Calculated properties

2H-WSe2
functional: r2SCAN+rVV10
frequency of the softest optical mode at the Brillouin-zone center: 22 cm⁻¹
top of the phonon spectrum at Γ with the LO–TO correction applied: 310 cm⁻¹
mean infrared-active phonon frequency: 252 cm⁻¹

As4 S3 Te3 [P21]
functional: r2SCAN+rVV10
frequency of the softest optical mode at the Brillouin-zone center: 24 cm⁻¹
top of the phonon spectrum at Γ with the LO–TO correction applied: 368 cm⁻¹

Bi2 Pb1 S4 [R-3m]
functional: r2SCAN+rVV10
frequency of the softest optical mode at the Brillouin-zone center: 31 cm⁻¹
top of the phonon spectrum at Γ with the LO–TO correction applied: 261 cm⁻¹
mean infrared-active phonon frequency: 95 cm⁻¹

Ag2TeS3 [Cc]
functional: r2SCAN+rVV10
frequency of the softest optical mode at the Brillouin-zone center: 37 cm⁻¹
top of the phonon spectrum at Γ with the LO–TO correction applied: 364 cm⁻¹

SrCaIBr3 [Pc]
functional: r2SCAN+rVV10
frequency of the softest optical mode at the Brillouin-zone center: 15 cm⁻¹
top of the phonon spectrum at Γ with the LO–TO correction applied: 221 cm⁻¹
mean infrared-active phonon frequency: 25 cm⁻¹

beta-Hg(IO3)2
functional: r2SCAN+rVV10
frequency of the softest optical mode at the Brillouin-zone center: 44 cm⁻¹
top of the phonon spectrum at Γ with the LO–TO correction applied: 815 cm⁻¹
smallest principal static dielectric constant: 7.29

O4 Sn1 W1 [P213]
functional: r2SCAN+rVV10
frequency of the softest optical mode at the Brillouin-zone center: 57 cm⁻¹
top of the phonon spectrum at Γ with the LO–TO correction applied: 973 cm⁻¹
smallest principal static dielectric constant: 15.36

wurtzite CdSe [P63mc]
functional: r2SCAN+rVV10
frequency of the softest optical mode at the Brillouin-zone center: 31 cm⁻¹
phonon ω_max: 207 cm⁻¹